DyMg2In3 (Cmmm) by r2SCAN -> volume 23.4 Å³/atom
BrI₂K (P6₃/mmc, #194) by LDA (remark: without LO-TO splitting) -> highest zone-center phonon 200 cm-1
B₂F₂O₃Pb (P31m, #157) by r2SCAN -> volume 10.5 Å³/atom
Co₄Ir₃Ni (C2/m, #12) by r2SCAN -> nearest neighbours (Co–Ir) 2.52 Å, nearest neighbours (Co–Ni) 2.56 Å
CuRbSe₃Y (P2₁/m, #11) by r²SCAN+rVV10 -> plasma frequency 1.66 eV, rms Fermi velocity 2.28 ×10⁵ m/s, resistivity times mean free path 43.1 ×10⁻¹⁶ Ω m², lowest plasma frequency 0.71 eV, highest plasma frequency 2.39 eV, resistivity times mean free path along best axis 21.7 ×10⁻¹⁶ Ω m²
MgSc2HfN4 (P2/m) by r²SCAN with spin–orbit coupling (remark: The undoped crystal's own electrons and holes change the coefficient by 10 μV/K or more up to 10¹⁸ per cm³ at 300 K, up to 10²⁰ at 600 K and up to 10²⁰ at 900 K, and the second set's often at heavier doping and lower temperature too. Those values, of which some even have their sign reversed, hang on the gap, and on giving electrons and holes the same relaxation time. r2SCAN usually makes a gap too narrow. HSE06 gives these bands a gap of 0.72 eV) -> undoped Seebeck coefficient (300 K) -148 μV/K, undoped Seebeck coefficient (600 K) -101 μV/K, undoped Seebeck coefficient (900 K) -87 μV/K
amorphous O₀.₆₆₆₇Hf₀.₁₆₆₇Si₀.₁₆₆₇, Re_{Hf} by HSE06 (remark: this method missed its lab check; a learned potential made the glass) -> standard deviation over sites of the vertical level above valence band (charge +3 to +2) 0.64 eV, standard deviation over sites of the vertical level above valence band (charge +2 to +1) 0.61 eV, standard deviation over sites of the vertical level above valence band (charge +1 to +2) 0.41 eV, standard deviation over sites of the vertical level above valence band (charge +1 to 0) 0.66 eV, standard deviation over sites of the vertical level above valence band (charge 0 to +1) 0.59 eV, standard deviation over sites of the vertical level above valence band (charge 0 to -1) 0.32 eV
GeSi3 (Pmmn) by HSE06 -> lowest optical phonon at the zone centre (negative if imaginary) 103.9 cm⁻¹
SScTe (Cmcm, #63), V_{Sc}[0], supercell of 36 atoms by r2SCAN -> density of states within about 0.4 eV of the Fermi level 0.223 states/eV per atom
Ba3In2O5Te (P4/mmm), holes by r²SCAN with spin–orbit coupling (remark: The undoped crystal's own electrons and holes change the coefficient by 10 μV/K or more up to 10¹⁹ per cm³ at 300 K, up to 10²⁰ at 600 K and up to 10²⁰ at 900 K, and the second set's often at heavier doping and lower temperature too. Those values, of which some even have their sign reversed, hang on the gap, and on giving electrons and holes the same relaxation time. r2SCAN usually makes a gap too narrow. HSE06 gives these bands a gap of 0.42 eV) -> Seebeck coefficient at 900 K (doping 1e+18 per cm³) -62 μV/K, Seebeck coefficient at 900 K (doping 1e+19 per cm³) -46 μV/K, Seebeck coefficient at 900 K (doping 1e+20 per cm³) 113 μV/K, Seebeck coefficient at 900 K (doping 1e+21 per cm³) 127 μV/K
Ba₈H₂OSb₄ (101) surface (I4/mmm, #139), terminated by half a layer of BaO over Ba by r²SCAN+rVV10 -> calculated gap at face 0.71 eV
O₁₃P₂W₃ (P2₁/m, #11) by r²SCAN+U -> density 5.44 g/cm³
CrP₂ (C2/m, #12), free holes by HSE06 with spin–orbit coupling -> Seebeck coefficient at 900 K (doping 1e+18 per cm³) 28 μV/K, Seebeck coefficient at 900 K (doping 1e+19 per cm³) 28 μV/K, Seebeck coefficient at 900 K (doping 1e+20 per cm³) 29 μV/K, Seebeck coefficient at 900 K (doping 1e+21 per cm³) 30 μV/K
Li₃MoO₆Sr₂ (C2/m, #12) by r²SCAN+U -> largest spin moment within a sphere 0.55 μB
Al₂MoZn (I4/mmm, #139) by r2SCAN -> nearest neighbours (Al–Al) 2.66 Å, nearest neighbours (Mo–Zn) 2.66 Å
CdHg₃Se₈Zn₄ (P3m1, #156), -1.6% biaxial strain parallel to (101̄0) by MACE-MPA-0 (machine-learned potential) -> energy relative to the unstrained cell 3.215 meV/atom, mean in-plane stress, positive in tension -1.193 GPa